SrCaCdGa in F-43m; r²SCAN; volume of the conventional unit cell (16 atoms) 455.5 Å³; volume per atom 28.47 Å³
Sr6AlFeO2 in Fm-3m; PBEsol (remark: doubtful); volume of the conventional unit cell 1048 Å³; number of formula units Z 4
Pt3NiGe2Si2 in Pm; r²SCAN; cell volume (Z = 2) 240.6 Å³; volume per atom 15.04 Å³
PtTe2I in C2/m; r2SCAN+rVV10; unit cell volume (Z = 2) 222.6 Å³; volume per atom 27.83 Å³
La4PdNiO8 in C2/m; PET-OMat-S (machine-learned potential) (remark: not the ground state); unit cell volume (28 atoms) 428.5 Å³
BeCdSiP4 in I-4; r2SCAN+rVV10; unit cell volume 259.0 Å³; number of atoms in the cell 14; volume per atom 18.50 Å³
LaRu2SiP in Fmm2; PBEsol; volume of the conventional unit cell (20 atoms) 338.6 Å³
Fe5Ir in Cmmm; PBEsol; unit cell volume (Z = 2) 141.1 Å³
Nb3GaC2 in P6_3/mmc; PBEsol; unit-cell volume (Z = 2) 157.0 Å³
ordered Ba0.5Ca0.5N6 in Pm; HSE06; unit-cell volume 209.0 Å³; number of atoms in the cell 14; volume per atom 14.93 Å³
Y2PdSn in P2_1/m; r²SCAN; volume of the conventional unit cell (8 atoms) 202.3 Å³
YN in P6_3/mmc; HSE06; cell volume (Z = 2) 57.60 Å³; volume per atom 14.40 Å³
Zn2SeTe in Pmmn; r²SCAN; unit cell volume 169.6 Å³; number of formula units Z 2; volume per atom 21.20 Å³
Hf5Te6Se2 in C2/m; MACE-MPA-0 (machine-learned potential); unit cell volume 734.6 Å³; number of formula units Z 2; volume per atom 28.26 Å³
V2MoAl in Ama2; PBEsol; unit-cell volume 222.1 Å³; number of atoms in the cell 16
cubic SrZrO3 in Pm-3m; PBE; conventional cell volume 72.77 Å³; number of formula units Z 1; volume per atom 14.55 Å³
CrB-type ZrAl in Cmcm; HSE06; unit-cell volume (Z = 4) 156.0 Å³
V3C2 in R-3c; r2SCAN+SOC; unit cell volume (hexagonal axes) 305.0 Å³; number of atoms in the cell 30
Zr2Ag2In3Sn in Fmmm; r²SCAN; unit cell volume 666.4 Å³; number of formula units Z 4
Zr3CN in R3m; PBEsol; cell volume (hexagonal axes) 220.7 Å³; number of atoms in the cell 15
rocksalt ScN; rSCAN; volume of the conventional unit cell (Z = 4) 91.35 Å³
CdCuGe2O4 in P4mm; rev-vdW-DF2; conventional cell volume (8 atoms) 103.6 Å³
ordered PbHf0.5Ti0.5O3 in R3m; PBEsol; conventional cell volume (hexagonal axes, 30 atoms) 393.1 Å³; volume per atom 13.10 Å³
Pb2ZrRuO6 in P4/mmm; PBEsol (remark: doubtful); cell volume V (Z = 1) 131.7 Å³; volume per atom 13.17 Å³
VAlGe in P3_212; r²SCAN; unit cell volume 131.0 Å³; number of formula units Z 3
TlSbBr4 in C2/c; r2SCAN+rVV10; unit cell volume (Z = 4) 807.6 Å³
Cs2CaCl4 in I4/mmm; LDA; unit-cell volume (Z = 2) 457.4 Å³
Rb2Ca2SbBi in P4mm; SevenNet-0 (machine-learned potential) (remark: doubtful: it relaxed to a cell whose proportions differ from the given one's by over 8%); cell volume V 260.4 Å³; number of atoms in the cell 6
K8Pb in I4/mmm; r²SCAN; cell volume (18 atoms) 1115 Å³
PrZrN2 in R-3m; r²SCAN; cell volume V (hexagonal axes) 172.7 Å³; number of formula units Z 3
TiPd6In in P4/mmm; PET-OMat-S (machine-learned potential); volume of the conventional unit cell (Z = 1) 126.1 Å³
Bi6MoO12 in R-3; r²SCAN; unit-cell volume (hexagonal axes) 877.2 Å³; number of formula units Z 3; volume per atom 15.39 Å³